Simulation summary

At the r2SCAN+rVV10 level, La21As16Te8 [P-3m1] shows a unit-cell volume (45 atoms) of 1470 Å³ and a volume per atom of 32.66 Å³.
According to RPBE, Ca4GdO(BO3)3 [Cm] has a unit cell volume of 479.2 Å³ and a number of atoms in the cell of 36.
According to HSE06, LaNi3PtGa6 [Amm2] has a cell volume of 343.8 Å³ and a number of formula units Z of 2.
According to PBEsol, YPtIn [P-62m] has a cell volume V of 189.3 Å³ and a number of formula units Z of 3.
At the PBEsol level, RhNiMg2 [P4/mmm] shows a cell volume of 56.50 Å³ and a number of atoms in the cell of 4.
According to PBEsol, KGaSnSeS3 [P1] has a unit cell volume (7 atoms) of 197.3 Å³.
At the PET-MAD-S 1.6 (machine-learned potential) level, In2AlP2Sb [P3m1] shows a conventional cell volume of 161.2 Å³ and a number of formula units Z of 1.
According to HSE06, BaAl4Sb2O12 [I4/m] has a unit cell volume (76 atoms) of 854.2 Å³ and a volume per atom of 11.24 Å³.